formula & symmetry & functional & remark & result \\
\hline
hR6-calcium disilicide & - & r2SCAN+rVV10 & - & unit cell volume (hexagonal axes) 390.2 Å³; number of atoms in the cell 18; volume per atom 21.68 Å³ \\
LiCuBi2O2S2 & P-4m2, tetragonal & rev-vdW-DF2 & - & unit cell volume 129.3 Å³; number of atoms in the cell 8 \\
CeCu2Si2 & I4/mmm, tetragonal & PBE & - & unit cell volume 164.1 Å³; number of atoms in the cell 10; volume per atom 16.41 Å³ \\
Pb2Si4C3Ge3 & P3m1, trigonal & r2SCAN & - & unit cell volume (12 atoms) 223.3 Å³ \\
wurtzite-derived beryllium silicon nitride & - & r2SCAN0 & - & unit cell volume (Z = 4) 131.4 Å³; volume per atom 8.210 Å³ \\
Hf2ZrTiO8 & P-42m, tetragonal & r2SCAN & - & unit cell volume 128.4 Å³; number of formula units Z 1 \\
Zr4BSe3 & P-3m1 & r2SCAN & - & unit cell volume 151.3 Å³; number of formula units Z 1 \\
CrAg7 & I4/mmm, tetragonal & SevenNet-0 (machine-learned potential) & not the ground state & unit cell volume 287.3 Å³; number of formula units Z 2 \\